Calculated properties

Q: What does DFT-r2SCAN give for Ag4SiGeS6 (Cm) (at 2 GPa)?
A: The distance from Ag to its farthest first-shell neighbor is 2.635 angstrom and the relative volume change is -3.839 %.

Task: estimate the DFT-PBEsol result for BiAgS (P1, #1) (external pressure of 2 GPa).
Answer: distance from Ag to its farthest first-shell neighbor 2.592 angstrom and relative volume change -4.217 %